Simulation summary

According to PBE, Pt3Sr7 (P63mc, no. 186) has a density of 5.64 g/cm³, a formation energy with respect to competing phases of 23 meV/atom, a cohesive energy Ec of 3.40 eV/atom and a Fermi-level density of states of 0.45 per eV per atom.

According to r2SCAN, TiFe2Si (P4/mmm, no. 123) has an average volume per atom of 11.3 Å^3/atom.

At the r2SCAN+D4 level, HgAgSBr (Pmma, no. 51) shows a heat of formation of -0.37 eV/atom.

According to r2SCAN, AlSmO3 (R-3c, no. 167) has a density of 7.20 g/cm³ and a formation energy with respect to competing phases of -37 meV/atom. When AlSmO3 (tetragonal) is measured, the density is 7.153 g/cm³ (X-ray density, X-ray powder diffraction).

At the r2SCAN+D4 level, P3N4H2Br7 (Cm, no. 8) shows a density of 3.13 g/cm³.

According to anisotropic Eliashberg theory in r2SCAN, MoErC2 (Pnma, no. 62) has an anisotropic Eliashberg Tc (r2SCAN) of 3.1 K.

According to r2SCAN, Zn2Pd3TiH (P4/mmm, no. 123) has a total magnetic moment per atom of 0.00 μ_B/atom.

According to r2SCAN+U, MnLi3Cl6 (C2, no. 5) has a density of 2.34 g/cm³.

At the PBE level, CuAu-ordered Ga0.5Al0.5N shows a hole effective mass mh* harmonically averaged over directions of 0.519 m_e.

At the PBEsol level, Mo2W2N3 (R3m, no. 160) shows a density of 13.27 g/cm³ and a Fermi-level density of states of 0.46 per eV per atom.

According to r2SCAN, rock-salt ZrC has an electron-phonon coupling constant λ of 0.192 and an electronic mean free path at room temperature of 21.09 nm.

At the r2SCAN+U level, NiCs3Cl5 (P21/m, no. 11) shows a total magnetic moment per atom of 0.00 μ_B/atom.